Simulation summary

At the r2SCAN level, Au2HgSiS2Se2 [Fmm2] shows a unit cell volume (Z = 4) of 761.7 Å³.

At the PBEsol level, ScTaO4 [P21] shows a unit cell volume (Z = 2) of 129.7 Å³.

According to PBEsol, Ca2 La2 Ru1 [P4/mmm] has a unit cell volume (Z = 1) of 170.0 Å³.

At the r2SCAN level, SrScPO [Pmc21] shows a cell volume V (8 atoms) of 190.1 Å³.